PET-OMat-S (machine-learned potential) gives Ge3Si3C2 in Pmm2 a unit cell volume (8 atoms) of 129.2 Å³.
PET-OMat-S (machine-learned potential) gives wurtzite BP in P63mc, hexagonal a unit cell volume of 47.09 Å³ and a number of formula units Z of 2.
LDA predicts that NbTe2 in P63/mmc, hexagonal has a cell volume (Z = 2) of 148.5 Å³.
SevenNet-0 (machine-learned potential) predicts that SrNi2Pb2 in I4/mmm, tetragonal (remark: doubtful: it relaxed to a cell whose proportions differ from the given one's by over 8%) has a volume of the unit cell of 235.7 Å³ and a number of atoms in the cell of 10.
SevenNet-0 (machine-learned potential) gives BaSrHfS4 in Cmmm, orthorhombic a unit-cell volume (28 atoms) of 758.4 Å³ and a volume per atom of 27.09 Å³.
PET-OMat-S (machine-learned potential) predicts that InAlPAs in Pmm2, orthorhombic has a unit cell volume of 99.30 Å³ and a number of formula units Z of 1.
PET-MAD-S 1.6 (machine-learned potential) predicts that RuCoNi2Si8 in R3m, rhombohedral has a cell volume V (hexagonal axes, 36 atoms) of 480.0 Å³ and a volume per atom of 13.33 Å³.
HSE06 predicts that CaZn6Ge2 in P4/mmm has a volume of the unit cell (9 atoms) of 158.3 Å³.
PBE+D3(BJ) predicts that AlB3N4 in Pmm2, orthorhombic has a cell volume of 82.48 Å³, a number of atoms in the cell of 8 and a volume per atom of 10.31 Å³.
PET-OMat-S (machine-learned potential) predicts that Ca3TaO4 in Pm-3m, cubic has a unit cell volume of 103.7 Å³, a number of atoms in the cell of 8 and a volume per atom of 12.96 Å³.
rVV10 predicts that half-Heusler HfPdSn in F-43m has a cell volume V (Z = 4) of 262.9 Å³ and a volume per atom of 21.91 Å³.
HSE06+D3 gives Y2Te2Se in Immm, orthorhombic a unit cell volume (Z = 2) of 305.2 Å³.
r²SCAN+U gives MgV4Sb2(PO4)6 in C2, monoclinic a cell volume of 966.4 Å³ and a number of atoms in the cell of 74.
HSE06 predicts that PtZn in Pmmn, orthorhombic has a cell volume V of 58.61 Å³ and a number of atoms in the cell of 4.
PBEsol gives ordered Cs4NBr0.5Cl0.5 in F-43m, cubic a conventional cell volume of 3067 Å³ and a number of atoms in the cell of 48.
r²SCAN+rVV10 predicts that C5H5N2NaO4 in P-1 has a unit cell volume (34 atoms) of 348.2 Å³ and a volume per atom of 10.24 Å³.
PBEsol gives InGaPSb in R3m a conventional cell volume (hexagonal axes) of 323.3 Å³ and a number of formula units Z of 3.
r²SCAN+rVV10 gives WMn2Ga in Fm-3m a unit-cell volume of 224.1 Å³ and a number of formula units Z of 4.
PBEsol predicts that Mo2ZrTi2N5 in C2/m, monoclinic has a conventional cell volume (Z = 2) of 202.0 Å³.
PBEsol gives Co2Pt8ZnCd in I4/mmm, tetragonal a cell volume V of 346.0 Å³ and a number of formula units Z of 2.
r²SCAN+rVV10 gives BiSc3Te6 in Fdd2 a unit cell volume of 2514 Å³, a number of formula units Z of 8 and a volume per atom of 31.42 Å³.
MS-B86bl predicts that BaHSeI in P63mc, hexagonal has a unit cell volume of 306.8 Å³ and a number of formula units Z of 2.
r2SCAN gives Cs2PtIClBr2 in Pm a unit cell volume (7 atoms) of 298.4 Å³.
r²SCAN+rVV10 predicts that K2MoO4 in Fd-3m has a volume of the unit cell (Z = 8) of 957.0 Å³ and a volume per atom of 17.09 Å³.
HSE06 gives Na2SnZrS4 in P2/m a unit-cell volume (Z = 1) of 176.5 Å³.
SOGGA11 predicts that MgAl2O4 in Cmcm has a unit-cell volume of 241.4 Å³ and a number of formula units Z of 4.
r2SCAN gives DyFeGe2 in P21/m, monoclinic a volume of the unit cell (Z = 2) of 145.0 Å³.
r²SCAN+U predicts that RaSrCrAmO6 in C2/c has a volume of the unit cell of 560.4 Å³ and a number of atoms in the cell of 40.
PET-OMat-S (machine-learned potential) gives Sn2Te3 in R-3m, rhombohedral a unit cell volume (hexagonal axes) of 995.2 Å³ and a number of atoms in the cell of 30.
r2SCAN predicts that TiNb2Mo in Fm-3m, cubic has a unit cell volume of 272.8 Å³ and a number of formula units Z of 4.
r2SCAN predicts that Pt5NiAl6 in Cmmm, orthorhombic has a conventional cell volume of 335.9 Å³ and a number of formula units Z of 2.
PBEsol gives Au2In3Sn in R3m, rhombohedral a volume of the conventional unit cell (hexagonal axes) of 425.9 Å³ and a number of formula units Z of 3.